With r2SCAN meta-GGA, we obtain for La2TiO5 in Pnma a highest mode slope of 4.0 cm-1/GPa, a highest mode Gruneisen parameter of 0.59, a least Gruneisen parameter of modes from 50 cm-1 of -1.6 and a bulk modulus of 123 GPa.

Calculations on the neutral Vac_Mg defect in magnesium vanadium oxide (Mg11V10O21) in Cm with r2SCAN meta-GGA yield a change of the net moment by a vacancy of 1.3 μB.